Computed values

We ran rev-vdW-DF2 on TiW2Sb (space group P42/mmc) and found that its volume of the conventional unit cell (Z = 2) is 135.6 Å³ and its volume per atom is 16.95 Å³. We ran r2SCAN meta-GGA on KGeSiH (space group P-3m1) and found that its cell volume is 164.3 Å³, its number of atoms in the cell is 8 and its volume per atom is 20.54 Å³. When LiNbO3-type MgSiO₃ is calculated with N12, the unit cell volume (hexagonal axes) is 245.3 Å³ and the number of atoms in the cell is 30. When Ba₃PtPd₄Au₄ (space group P2, #3) is calculated with HSE06 hybrid DFT, the conventional cell volume is 520.0 Å³ and the number of formula units Z is 2.